At the DFT (r2SCAN) level, La<sub>6</sub>PdAg<sub>5</sub> (Cmmm) shows a K<sub>0</sub> of 57 GPa.
According to DFT (PBEsol), Y<sub>2</sub>SnN (P6<sub>3</sub>/mmc) has a K<sub>0</sub> of 101 GPa.
According to DFT (r2SCAN), ZnAlSbTe (Pca2<sub>1</sub>) has a K<sub>0</sub> of 51 GPa.
At the DFT (r2SCAN) level, LiNbO3-type PbZnO3 (R3c) shows a K<sub>0</sub> of 149 GPa.
At the DFT (r2SCAN) level, Sm<sub>2</sub>Mn<sub>3</sub>Cu<sub>9</sub>P<sub>7</sub> (P-6) shows a K<sub>0</sub> of 118 GPa.
At the DFT (PBEsol) level, BaPbGe<sub>2</sub>O<sub>6</sub> (Fm-3m) shows a K<sub>0</sub> of 170 GPa.
According to DFT (r2SCAN), ordered In<sub>0.5</sub>Al<sub>0.5</sub>N (Pmc2<sub>1</sub>) has a K<sub>0</sub> of 172 GPa.
At the r2SCAN+rVV10 level, HgGeSe (P2<sub>1</sub>/m) shows a K<sub>0</sub> of 30 GPa.
According to DFT (r2SCAN), ScRh<sub>4</sub>Zn<sub>8</sub> (I4/mmm) has a K<sub>0</sub> of 130 GPa.
According to HISS+SOC, SrNiSO<sub>6</sub> (P312) has a K<sub>0</sub> of 148 GPa.
According to DFT (r2SCAN), YHf<sub>2</sub>Ir<sub>2</sub> (I4/mmm) has a K<sub>0</sub> of 149 GPa.
At the DFT (r2SCAN) level, Ca<sub>2</sub>HfO<sub>4</sub> (Pbam) shows a K<sub>0</sub> of 136 GPa.